Calculated properties

[PBEsol] MoO6TiV2 (R3), (11-20) biaxial strain, ε = +2.4%: largest local magnetic moment (spin contribution) = 1.289 Bohr magnetons, avg. in-plane stress (+ = tension) = 7.039 GPa